When hexagonal Sc3ZnN2 (No. 194) is calculated with DFT (r2SCAN), the elastic shear modulus is 63.3 GPa, the elastic modulus is 162 GPa, the Poisson ratio is 0.28, the mass density is 4.42 g/cm3, the inverse volume compressibility is 124 GPa and the AU is 1.1.

We ran DFT (r2SCAN) on Cs2CaH4 (I4/mmm) and found that its elastic shear modulus is 10.6 GPa, its elastic modulus is 26.1 GPa, its Poisson ratio is 0.24, its mass density is 3.15 g/cm3, its inverse volume compressibility is 16.4 GPa and its AU is 0.83.

We ran DFT (r2SCAN) on monoclinic Hf4O5H6 (No. 11) and found that its elastic shear modulus is 108 GPa and its elastic modulus is 274 GPa.

When Ca3Ru2Ge4 (C2/m) is calculated with DFT (r2SCAN), the elastic shear modulus is 38.4 GPa, the elastic modulus is 98.0 GPa, the Poisson ratio is 0.28, the mass density is 5.46 g/cm3, the inverse volume compressibility is 71.8 GPa and the AU is 0.88.

When tetragonal Ir2LaSb2 (No. 129) is calculated with DFT (r2SCAN), the elastic shear modulus is 30.8 GPa, the elastic modulus is 86.2 GPa, the Poisson ratio is 0.40, the mass density is 11.6 g/cm3 and the inverse volume compressibility is 139 GPa.

We ran r2SCAN+rVV10 on Y2CI2 (P-3m1) and found that its elastic shear modulus is 23 GPa and its elastic modulus is 58 GPa.

When rhombohedral BaNi2P2O8 (No. 148) is calculated with r2SCAN+U, the elastic shear modulus is 53.5 GPa, the elastic modulus is 132 GPa, the Poisson ratio is 0.23, the mass density is 4.73 g/cm3, the inverse volume compressibility is 70.7 GPa and the AU is 1.0.

We ran r2SCAN+rVV10 on monoclinic Sc21KTe32 (No. 10) and found that its elastic shear modulus is 14 GPa and its elastic modulus is 35 GPa.